formula  symmetry  functional  result
AcLaTl2S4  P2/m  HSE12s  unit cell volume (Z = 1) 243.6 Å³
LuRh₂ Laves phase  -  optB86b-vdW  unit-cell volume 407.0 Å³; number of atoms in the cell 24; volume per atom 16.96 Å³
ceria (CeO₂)  Fm-3m  r2SCAN+rVV10  unit cell volume (12 atoms) 159.5 Å³
Ga4P3N  P63mc  r²SCAN  unit cell volume (Z = 2) 283.2 Å³; volume per atom 17.70 Å³
VZn3Cu2  P4/mmm  r²SCAN  unit cell volume 76.34 Å³; number of atoms in the cell 6; volume per atom 12.72 Å³
intermetallic Rh₆ZnAgGa₄  I4/mmm  HSE06  unit cell volume 332.1 Å³; number of atoms in the cell 24
rubidium potassium hafnium telluride RbKHfTe₃  P2₁/m  r2SCAN+rVV10  volume of the unit cell 427.0 Å³; number of atoms in the cell 12
indium gallium phosphide InGaP₂  R3m  CHGNet 0.3.0 (machine-learned potential)  unit cell volume (hexagonal axes) 1112 Å³; number of atoms in the cell 48
Zn3MoO6  R3  r²SCAN  volume of the conventional unit cell (hexagonal axes, 30 atoms) 323.4 Å³
barium yttrium palladium phosphide BaYPd₂P₂  P-3m1  revTPSS  unit cell volume (Z = 1) 126.6 Å³; volume per atom 21.11 Å³
cesium sodium holmium iodide Cs₂NaHoI₆  I4/m  r2SCAN+rVV10  volume of the conventional unit cell (Z = 2) 872.6 Å³
MgTiRhPt  P-42m  PET-OMAD-S (machine-learned potential)  volume of the conventional unit cell (Z = 4) 237.7 Å³